Computed values

According to r2SCAN meta-GGA, V3AuC2 (P6_3/mmc, No. 194) has an imaginary dielectric function ε2 (interband only) at 0.5 eV of 63, an imaginary dielectric function ε2 (interband only) at 0.75 eV of 37, an imaginary dielectric function ε2 (interband only) at 1 eV of 42, an imaginary dielectric function ε2 (interband only) at 1.25 eV of 53, an imaginary dielectric function ε2 (interband only) at 1.5 eV of 40 and an imaginary dielectric function ε2 (interband only) at 2 eV of 22. According to r2SCAN+U+rVV10, Rb3Mn2Br5Cl2 (I4/mmm) has a mean atomic volume of 31 Å^3/atom. At the HSE06 hybrid DFT level, Ge2B2O5 (P1, No. 1) shows a calculated smallest direct band-gap energy Eg,dir of 4.41 eV and a bandgap calculated with spin–orbit coupling (SOC) of 4.35 eV. At the r2SCAN+U level, a neutral vacancy on the nickel sublattice in SrNi4O8 (R-3m, No. 166) (Wyckoff 9d, x = 0.5, y = 0, z = 0.5, nickel-rich growth) shows an E_f of 5.0 eV.